First-principles data

r²SCAN gives BaRh2In in P63/mmc a nearest neighbours (Rh–In) of 2.69 Å and a nearest neighbours (Ba–Rh) of 2.97 Å.
r2SCAN+rVV10 predicts that HPOF2 in Pbca has a nearest neighbours (H–P) of 1.38 Å, a nearest neighbours (P–O) of 1.46 Å and a nearest neighbours (P–F) of 1.55 Å.
r²SCAN predicts that YFe2B2 in P-1 has a nearest neighbours (B–B) of 1.76 Å, a nearest neighbours (Fe–B) of 2.04 Å and a nearest neighbours (Y–B) of 2.68 Å.
r²SCAN predicts that SrAgBeF5 in Cmcm has a nearest neighbours (Be–F) of 1.55 Å, a nearest neighbours (Ag–F) of 2.20 Å and a nearest neighbours (Sr–F) of 2.39 Å.
r²SCAN gives Y6AsP2S3 in C2/m a nearest neighbours (Y–P) of 2.78 Å, a nearest neighbours (Y–S) of 2.81 Å and a nearest neighbours (Y–As) of 2.83 Å.
r²SCAN predicts that Zr2NiPt9 in P4/mmm has a nearest neighbours (Ni–Pt) of 2.76 Å, a nearest neighbours (Pt–Pt) of 2.76 Å and a nearest neighbours (Zr–Pt) of 2.79 Å.
r2SCAN+U predicts that Co4Nb2O9 in P-3c1 has a nearest neighbours (Nb–O) of 1.90 Å and a nearest neighbours (Co–O) of 2.02 Å.
r2SCAN+rVV10 gives Al2TeSeCl2 in Cm a nearest neighbours (Al–Cl) of 2.11 Å, a nearest neighbours (Al–Se) of 2.46 Å and a nearest neighbours (Al–Te) of 2.62 Å.
r2SCAN+rVV10 gives NaCaTaS4 in P21/m a nearest neighbours (Ta–S) of 2.25 Å, a nearest neighbours (Na–S) of 2.83 Å and a nearest neighbours (Ca–S) of 2.85 Å.
r2SCAN+U predicts that Ag2PdCr2O6 in C2/m has a nearest neighbours (Cr–O) of 1.96 Å, a nearest neighbours (Pd–O) of 2.01 Å and a nearest neighbours (Ag–O) of 2.09 Å.
r²SCAN predicts that Ba6RhAgAu2 in R3 has a nearest neighbours (Ba–Rh) of 3.07 Å, a nearest neighbours (Ba–Au) of 3.28 Å and a nearest neighbours (Ba–Ag) of 3.41 Å.
r²SCAN gives Pd2BiSb in Pbcm a nearest neighbours (Pd–Sb) of 2.72 Å and a nearest neighbours (Pd–Bi) of 2.85 Å.
r2SCAN+rVV10 gives C6H5N3O2 in P212121 a nearest neighbours (C–H) of 1.07 Å, a nearest neighbours (O–N) of 1.26 Å and a nearest neighbours (C–N) of 1.35 Å.
r²SCAN gives Mg3TeO6 in R3 a nearest neighbours (Te–O) of 1.92 Å and a nearest neighbours (Mg–O) of 2.02 Å.
r²SCAN gives zircon-type TbPO4 a nearest neighbours (P–O) of 1.54 Å and a nearest neighbours (Tb–O) of 2.32 Å.
r2SCAN+rVV10 gives Rb2Cu2ZrTe4 in C222 a nearest neighbours (Cu–Te) of 2.66 Å, a nearest neighbours (Zr–Te) of 2.73 Å and a nearest neighbours (Rb–Te) of 3.73 Å.
r²SCAN predicts that Sc2C in P-31m has a nearest neighbours (Sc–C) of 2.30 Å.
r²SCAN predicts that HfTiZn17 in R3m has a nearest neighbours (Zn–Zn) of 2.44 Å, a nearest neighbours (Ti–Zn) of 2.89 Å and a nearest neighbours (Hf–Zn) of 2.97 Å.
r2SCAN+rVV10 predicts that BaInBi2 in C2/c has a nearest neighbours (In–Bi) of 2.95 Å and a nearest neighbours (Ba–Bi) of 3.59 Å.
r²SCAN predicts that CsNa2Hg2F7 in I4/mmm has a nearest neighbours (Hg–F) of 2.26 Å, a nearest neighbours (Na–F) of 2.31 Å and a nearest neighbours (Cs–F) of 3.25 Å.
r2SCAN+rVV10 gives ordered MgTe0.25Se0.5S0.25 in P-4m2 a nearest neighbours (Mg–S) of 2.48 Å, a nearest neighbours (Mg–Se) of 2.57 Å and a nearest neighbours (Mg–Te) of 2.74 Å.
r²SCAN gives La8Co4In in C2/m a nearest neighbours (La–Co) of 2.47 Å and a nearest neighbours (La–In) of 3.48 Å.
r²SCAN predicts that cubic Laves phase NpOs2 has a nearest neighbours (Os–Os) of 2.67 Å and a nearest neighbours (Np–Os) of 3.13 Å.
r²SCAN predicts that Nb3Mo13 in Pm-3m has a nearest neighbours (Mo–Mo) of 2.73 Å and a nearest neighbours (Nb–Mo) of 2.75 Å.